DFT results

[PBE] Ta2MoCN2 (Pm): unit cell volume (6 atoms) = 64.44 Å³, volume per atom = 10.74 Å³
[HSE06] ordered Sc3Hf0.5Ti1.5N4 (Cm): volume of the unit cell (36 atoms) = 431.7 Å³
[HSE06] RbCuSe (P63/mmc): unit-cell volume = 160.0 Å³, number of formula units Z = 2
[LDA] ordered In0.75Al0.25P (Pmmm): volume of the conventional unit cell (8 atoms) = 155.8 Å³, volume per atom = 19.47 Å³